Calculated properties

Q: What does GAM give for Zn2Ga2Sn2Sb5As (C2)?
A: The unit cell volume is 781.4 Å³, the number of formula units Z is 2 and the volume per atom is 32.56 Å³.

Task: estimate the r2SCAN meta-GGA result for tetragonal WCu2S4 (P-42c).
Answer: conventional cell volume 318.6 Å³ and number of atoms in the cell 14

Q: What does r2SCAN+rVV10 give for rhombohedral IrSn2O6 (R-3m)?
A: The unit cell volume (hexagonal axes) is 328.3 Å³ and the number of formula units Z is 3.

Q: What does r2SCAN+rVV10 give for tetragonal ReNb5 (P4/mmm)?
A: The unit cell volume is 103.3 Å³, the number of formula units Z is 1 and the volume per atom is 17.22 Å³.

Q: What does SevenNet-l3i5 (machine-learned potential) give for cubic ReCs2Cl6 (Fm-3m)?
A: The unit cell volume is 1202 Å³ and the number of formula units Z is 4.

Q: What does r2SCANh give for trigonal ZrLi2N2 (P-3m1)?
A: The volume of the unit cell is 50.25 Å³, the number of atoms in the cell is 5 and the volume per atom is 10.05 Å³.

Q: What does r2SCAN+rVV10 give for triclinic C14H15BrO4S (P-1)?
A: The unit cell volume is 690.9 Å³ and the number of formula units Z is 2.

Q: What does GGA-PBEsol give for tetragonal SnP?
A: The unit cell volume is 86.57 Å³, the number of atoms in the cell is 4 and the volume per atom is 21.64 Å³.

Task: estimate the r2SCAN meta-GGA result for orthorhombic AuCsSe (Cmcm).
Answer: cell volume V (Z = 4) 442.6 Å³

Q: What does PET-OMat-S (machine-learned potential) give for Ni2As (P4/nmm)?
A: The cell volume V is 76.10 Å³ and the number of atoms in the cell is 6.

Task: estimate the r2SCAN meta-GGA result for Ti3GeC2 (P63/mmc).
Answer: cell volume V (Z = 2) 147.1 Å³ and volume per atom 12.26 Å³

Task: estimate the WC result for ThCr2Si2-type Rh2BaAs2.
Answer: conventional cell volume (Z = 2) 209.8 Å³ and volume per atom 20.98 Å³

Task: estimate the optB88-vdW result for rhombohedral InZnAsSe (R3m).
Answer: conventional cell volume (hexagonal axes, Z = 3) 320.1 Å³

Q: What does r2SCAN meta-GGA give for Ti3AlCN (P-3m1)?
A: The unit cell volume (Z = 2) is 147.4 Å³.

Q: What does r2SCAN meta-GGA give for tetragonal PtFe2Mo (I-4m2) (remark: doubtful)?
A: The unit cell volume (Z = 2) is 108.7 Å³.

Q: What does MACE-MPA-0 (machine-learned potential) give for cubic TlCuNa2F6 (Fm-3m)?
A: The volume of the unit cell (40 atoms) is 648.5 Å³.

Task: estimate the r2SCAN meta-GGA result for monoclinic KYN4H8 (C2/c).
Answer: conventional cell volume (56 atoms) 613.2 Å³

Task: estimate the r2SCAN+D3(BJ) result for trigonal W3HfSe7Te (P3m1).
Answer: volume of the unit cell (Z = 1) 265.3 Å³

Task: estimate the HSE06 hybrid DFT result for orthorhombic IrGe2 (Pnnm).
Answer: unit cell volume 101.8 Å³ and number of formula units Z 2

Task: estimate the r2SCAN+U result for KCuNiF6 (P2/m).
Answer: unit cell volume 579.6 Å³, number of atoms in the cell 45 and volume per atom 12.88 Å³

Task: estimate the r2SCAN+D3(BJ) result for tetragonal C6H8FNTe2 (P41).
Answer: cell volume V 831.3 Å³ and number of atoms in the cell 72

Q: What does r2SCAN meta-GGA give for tetragonal MoBaO4?
A: The volume of the unit cell (Z = 4) is 402.5 Å³.

Q: What does r2SCAN meta-GGA give for monoclinic AuAgPd8 (P2/m)?
A: The unit-cell volume (Z = 1) is 153.8 Å³.

Task: estimate the SevenNet-0 (machine-learned potential) result for WRh2 (P21/m).
Answer: cell volume V (Z = 2) 88.16 Å³

Task: estimate the HSE06 hybrid DFT result for rhombohedral CaLiCl3 (R3c).
Answer: unit-cell volume (hexagonal axes) 711.3 Å³, number of formula units Z 6 and volume per atom 23.71 Å³

Q: What does HSE06 hybrid DFT give for trigonal Hf3C2 (P-3m1)?
A: The cell volume V (Z = 1) is 74.60 Å³.

Q: What does MACE-MPA-0 (machine-learned potential) give for tetragonal VBiPb2O6 (P4/mmm) (remark: not the ground state)?
A: The volume of the conventional unit cell (Z = 1) is 147.7 Å³.

Q: What does revTPSS give for cubic ordered Al0.75In0.25N (P-43m)?
A: The volume of the conventional unit cell is 93.45 Å³ and the number of atoms in the cell is 8.

Task: estimate the GGA-PBEsol result for rock-salt AgBr.
Answer: unit-cell volume (8 atoms) 182.8 Å³

Q: What does r2SCAN+rVV10 give for Sr6SbP2I3 (C2/m)?
A: The unit cell volume is 860.6 Å³, the number of formula units Z is 2 and the volume per atom is 35.86 Å³.

Q: What does r2SCAN meta-GGA give for monoclinic WSrO4 (P2/c)?
A: The unit cell volume is 168.4 Å³ and the number of formula units Z is 2.

Q: What does PBEsol+D3 give for monoclinic S2I (C2/m)?
A: The unit cell volume is 305.8 Å³ and the number of atoms in the cell is 12.